Simulation summary

δ-tantalum mononitride / PET-OMAD-S (machine-learned potential) / longitudinal speed of sound in a polycrystal 6.107 km/s / transverse speed of sound in a polycrystal 3.140 km/s / elastic Debye temperature 478.7 K
C9H5Cl2NO (space group P2/c) / r²SCAN+rVV10 / electrons per atom (filled shells, C 2p) 2.6 / band centre from the valence band top (filled shells, C 2p) -5.53 eV / electrons per atom (filled shells, H 1s) 0.6 / band centre from the valence band top (filled shells, H 1s) -6.59 eV / electrons per atom (filled shells, O 2p) 4.6 / band centre from the valence band top (filled shells, O 2p) -5.16 eV